Computed values

1. LiCa2BiSe4 (P2/m, No. 10): r2SCAN+rVV10 mean Li Bader volume 4.2 Å³, mean Ca Bader volume 13.8 Å³, mean Bi Bader volume 22.8 Å³, mean Se Bader volume 36.5 Å³
2. Zn2GeSiN4 (I-4, No. 82), C substitutional on N (CN): r2SCAN with HSE06 band edges trap level Et − Ev (2+/3+) 0.11 eV, trap depth Ec − Et (2+/3+) 3.89 eV, trap level Et − Ev (+/2+) 0.41 eV, trap depth Ec − Et (+/2+) 3.59 eV, trap level Et − Ev (0/+) 0.50 eV, trap depth Ec − Et (0/+) 3.50 eV
3. AlNbO4 (Pnc2, No. 30), uniaxial strain ε = +2.4% along [100]: HSE06 cell volume per atom 10.1 A^3/atom
4. ZnNi2Se3 (P-3m1, No. 164): r²SCAN real part of the dielectric constant at a wavelength of 633 nm 1.1, ε″(633 nm) 24
5. Ca2MgRh3 (P63/mmc): vdW-DF3-opt1 (remark: doubtful: it includes the strain energy of another functional's geometry) ΔHf -0.45 eV atom⁻¹
6. AgAuAl2 (Pm), 1 + 1 superlattice: PBEsol cell volume per atom 16.7 A^3/atom
7. CoGaSn (I4/mmm): r²SCAN occupation n_5s per Sn atom 1.4, Sn 5s-band center vs. EF (occupied states) -7.35 eV, occupation n_5p per Sn atom 2.5, Sn 5p-band center vs. EF (occupied states) -3.78 eV
8. AgCN (R3m, No. 160): rVV10 cell volume per atom 17.8 A^3/atom